DFT results

NbCo6Ti5 in Cmmm, no. 65 by mBEEF (remark: another spin order may be lower) => total spin moment 6.66 μB/formula unit
Rh4Ir3P4 in P-6m2, no. 187 by r2SCAN meta-GGA => net moment 0.00 μB/formula unit
Bi2Th2O6Se in Pnnm, no. 58 by HSE06 hybrid DFT => total spin moment per formula unit 0.00 μB
CaGd2Te4 in P2/m, no. 10 by r2SCAN+rVV10 (remark: the magnetic order is undecided) => total spin moment per formula unit 0.00 μB
Sc2Te in P6_3/mmc, no. 194 by r2SCAN+rVV10 => total spin moment per formula unit 0.00 μB
YFe6Ga6 in Immm by GGA-PBE => net moment 10.60 μB/formula unit
TaMn2 in P6_3/mmc, no. 194 by BEEF-vdW (remark: in its own antiferromagnetic order) => total spin moment 0.00 μB per formula unit
Nb2Ir5Pd in P4/mmm, no. 123 by r2SCAN meta-GGA => magnetic moment per formula unit 0.00 μB
Pb2ZnWO6 in Pnma, no. 62 by r2SCANh => magnetic moment 0.00 μB/formula unit
Mg32Si15Sb in Im-3m by r2SCANh => magnetic moment per formula unit 0.00 μB
Co2NbSi in Cm by r2SCAN meta-GGA => net moment 0.00 μB per formula unit
CdI2-type RhTe2 by r2SCAN+rVV10 => net magnetic moment 0.00 μB per formula unit
BaSrFeBiO6 in F-43m by LAK (remark: not the ground state) => net moment 3.29 μB per formula unit
TmPt4In in F-43m by GGA-PBE (remark: 4f moments left out) => net moment 0.00 μB/formula unit
ErAu5 in F-43m, no. 216 by HSEsol (remark: another spin order may be lower) => net magnetic moment 3.16 μB per formula unit
GaSb3O6 in Cmc2_1, no. 36 by r2SCANh => net moment 0.00 μB/formula unit
CaMnCl6 in C2 by rVV10 => total magnetic moment per formula unit 3.00 μB
Ti3Mn3C in Fd-3m by GGA-PBEsol (remark: the magnetic order is undecided) => total spin moment per formula unit 0.68 μB
GdPd3 in Pm-3m, no. 221 by r2SCAN0 => magnetic moment 7.1 μB/formula unit
FeNiCu2 in P4mm, no. 99 by GGA-PBEsol => total spin moment 2.94 μB per formula unit
CoZn2V2O8 in C2/c by PBE+U (remark: another spin order may be lower) => magnetic moment per formula unit 3.00 μB
PdCl2 in I4/m, no. 87 by GGA-PBE => net moment 0.00 μB per formula unit
KAgO in I4/mmm, no. 139 by r2SCAN meta-GGA => total spin moment per formula unit 0.00 μB
La5Ge4 in Pnma, no. 62 by r2SCAN meta-GGA (remark: the magnetic order is undecided) => magnetic moment 0.9 μB per formula unit